Computed values

When Ca2GaMoO6 (P21/c) is calculated with r²SCAN+U shifted to the HSE06 gap, the principal index of refraction at λ = 589 nm with vibration direction 54° from c is 2.32, the refractive index for 589 nm light polarised parallel to the b-axis is 2.41 and the 589 nm refractive index along an indicatrix axis inclined at 19° to a is 2.49.

We ran r²SCAN+rVV10 on orthorhombic Cs2NaSnSb2 (Ibam) and found that its lightness (L*) is 63, its CIELAB a* is -2, its CIELAB yellow-blue coordinate b* is -5 and its C*_ab is 5.